| compound | symmetry | system | theory | remark | maximum zone-center phonon frequency (no LO-TO splitting) [cm-1] |
|---|---|---|---|---|---|
| Ti3HfO | Pm-3m | - | SevenNet-0 (machine-learned potential) | without LO-TO splitting | 211 |
| Cd2SnSSe2 | P-3m1, trigonal | - | PET-MAD-S 1.6 (machine-learned potential) | without LO-TO splitting | 218 |
| SrCaFe2As2F2 | P4mm, tetragonal | - | DFT (r2SCAN) | without LO-TO splitting | 318 |
| Mo3Ni2 | C2/m, monoclinic | - | EAM (force field) | without LO-TO splitting | 268 |
| CdAgPO4 | I-4, tetragonal | - | MACE-MPA-0 (machine-learned potential) | without LO-TO splitting | 938 |
| CsZn4BiAs2 | P4/mmm, tetragonal | at a pressure of 2 GPa | DFT-PBEsol | without LO-TO splitting | 217 |
| SrCaZrPbO6 | R3, rhombohedral | +1.6% uniaxial deformation along [1-100] | DFT-PBEsol | without LO-TO splitting | 686 |
| C4H16I4N2O2Sn | P2_1/c, monoclinic | - | r2SCAN+rVV10 | has imaginary modes; without LO-TO splitting | 3626 |